Computed values

r²SCAN gives Sn4Mn in Im-3m, #229 a total spin moment of 3.9 μB/formula unit.

r²SCAN predicts that NiCr3 in P4/mmm, #123 has a total magnetic moment of 3.99 μB per formula unit.

vdW-DF gives Li2FeO2 in P-3m1 (remark: another spin order may be lower) a net moment of 4.0 μB/formula unit.

PBE+U gives Mn2InBiO6 in R3, #146 a total spin moment of 8.0 μB/formula unit.

HSE predicts that Al2Co3Cu in P4/mmm, #123 (remark: another spin order may be lower) has a magnetic moment per formula unit of 2.87 μB.

r²SCAN gives Fe2IrSi in F-43m a net magnetic moment of 5.14 μB per formula unit.

r2SCAN+U predicts that Na2Mn3Cl8 in C2/m has a magnetic moment of 0.00 μB/formula unit.

r²SCAN gives Tl2BrCl in R-3m a magnetic moment per formula unit of 0.00 μB.

r2SCAN+rVV10 predicts that CsZnCrSe3 in Cmcm (remark: the magnetic order is undecided) has a magnetic moment of 3.0 μB per formula unit.

r²SCAN predicts that InHfB in P-3m1, #164 has a magnetic moment per formula unit of 0.00 μB.

r²SCAN gives Ca2WAl in Pmma (remark: the magnetic order is undecided) a net magnetic moment of 0.06 μB per formula unit.

AM05 gives Pt4MnSc in F-43m, #216 (remark: another spin order may be lower) a total magnetic moment per formula unit of 4.59 Bohr magnetons.

HSEsol gives Ba2FeNbO6 in P4/mmm (remark: not the ground state) a net moment per formula unit of 5.00 μB.

r2SCAN+rVV10 predicts that Ca2CuZn2P3 in P63/mmc has a net magnetic moment of 0.00 μB/formula unit.

r²SCAN gives K2CdSnS4 in Pc a total spin moment of 0.00 μB/formula unit.

WC gives CoCu in R-3m (remark: other calculations of this phase find no net moment) a total magnetic moment per formula unit of 1.64 μB.